Simulation summary

apatite-type Sr5P3O12Cl by r2SCAN shifted to the HSE06 gap → n(0) 1.67, electronic part of the relative permittivity (εel) 2.80, index of refraction at 589 nm 1.69, long-wavelength Δn 0.007, Δn at 589 nm 0.007, Abbe number Vd 71 [measured: refractive index = 1.655 (at 589 nm, in the basal plane)]
CdZnSe2 (space group Cm), self-trapped electron by r2SCAN+rVV10 (remark: no self-trapped carrier was found) → trapping energy E_trap 0.00 eV
In8SbAs7 (space group F-43m, cubic) by r2SCAN+rVV10 → percentage of solar radiation absorbed by an opaque slab 64 %, visible light transmission (VLT) through a 10 nm film 33 %, average imaginary part of the interband relative permittivity (800–2500 nm) 2.6
Co2CuHf3 (space group P-3m1, trigonal) by PET-OMat-S (machine-learned potential) → lowest ω_opt(Γ) (< 0 if imaginary) 53.13 cm-1
Na2CuHgCl6 (space group P1) by r2SCAN+U+rVV10 → distance to the convex hull 39 meV atom⁻¹, density ρ 3.66 g/cm^3, DFT+SOC formation energy -1.252 eV per atom
Cr4Se3S3 (space group R3, rhombohedral) by r²SCAN → m*_DOS (electrons) 3.9 m0, effective density of states in the conduction band at 300 K 1.9e+20 cm⁻³, energy separation to the next conduction band of the same spin 0.00 eV, valence-band hole effective mass 0.82 m0, valence band DOS mass 1.3 m0, effective density of states at the valence band edge at 300 K 3.6e+19 cm⁻³
WSnRaO6 (space group P4_1, tetragonal) by r²SCAN → formation energy per atom -2.40 eV per atom
TiRb2Br5 (space group Pmmm, orthorhombic) by HSE → largest unsigned sphere-projected magnetic moment among titanium sites 0.86 μ_B
NbTaSrBa3S9 (space group P3m1, trigonal) by HSE → calculated band gap 1.28 eV
IrRuV2 (space group P2_1/m, monoclinic) by r²SCAN → volume dependence of the magnetic moment, ∂ln m/∂ln V 8.67, bulk modulus B 266 GPa
GeIr2Te3 (space group P21) by r2SCAN+rVV10 → net magnetization 0.00 μB per atom
RhMn5 (space group Cmmm, orthorhombic) by GGA-PBEsol → average volume per atom 11.4 Å³ per atom
Be5Te3Se2 (space group I-4m2), F on Se's site by r2SCAN with HSE06 band edges → unpaired electron number in the q = +1 state 0.00, unpaired electron number in the q = 0 state 1, unpaired electron number in the q = -1 state 0.00
Nb3ScC2P2 (space group P3m1, trigonal) by HISS → DOS within ~0.2 eV of EF 0.180 states/eV per atom
BiTlPo2 (space group R-3m, rhombohedral) by r2SCAN+rVV10 → 6s orbital population per Tl atom (occupied states) 1.9, centre of gravity of the occupied Tl 6s states with respect to the top of the valence band -5.41 eV, 6p orbital population per Tl atom (occupied states) 1.2, 6s orbital population per Bi atom (occupied states) 2.0, centre of gravity of the occupied Bi 6s states with respect to the top of the valence band -10.86 eV, 6p orbital population per Bi atom (occupied states) 2.7
Al4NiTm (space group Cmcm, orthorhombic) by r²SCAN → worst-axis ρ0λ 35.5 ×10⁻¹⁶ Ω m²